Computed values

CaRu₂Ga₂C (P4/mmm, tetragonal) | r2SCAN | mean Bader charge (Ca) 1.40 e | mean Bader charge (Ru) -0.15 e | mean Bader charge (Ga) -0.06 e | mean Bader charge (C) -0.97 e
YMgB5O10 (P21/c) | r2SCAN | mean Bader charge (Y) 2.34 e | mean Bader charge (Mg) 1.78 e | mean Bader charge (B) 2.43 e | mean Bader charge (O) -1.63 e
Ag₆SeCl₁₂ (R3̄, rhombohedral) | r²SCAN+rVV10 | mean Bader charge (Ag) 0.73 e | mean Bader charge (Se) 1.24 e | mean Bader charge (Cl) -0.47 e
Ca2Rh4InAs3 (P-4m2) | r2SCAN | mean Bader charge (Ca) 1.43 e | mean Bader charge (Rh) -0.59 e | mean Bader charge (In) 0.56 e | mean Bader charge (As) -0.35 e